* HfRu₂In (space group Fm-3m): RPA@r2SCAN formation energy -0.47 eV/atom
* CaPtF₆ (space group R-3): optB86b-vdW formation energy -2.46 eV/atom
* CaAl2SiO6 (space group C2): r²SCAN formation energy -3.29 eV/atom; vs measured: CaAl2SiO6 (Ca-Al pyroxene, C2/c): formation enthalpy -3279 kJ/mol, or -3.3989 eV/atom (298 K)
* Sr₂SnSe₅ (space group P2₁2₁2): r2SCAN0 formation energy -1.43 eV/atom
* K₂LiPuCl₅ (space group Cmc2₁): r2SCAN+U formation energy -2.20 eV/atom
* Cd₃Si₂I₆F₈ (space group P-3): r²SCAN formation energy -2.11 eV/atom
* Ba₂AgGa (space group R3m): PBEsol formation energy -0.31 eV/atom
* Na₄SmDy₃S₈ (space group R-3m): r²SCAN formation energy -2.14 eV/atom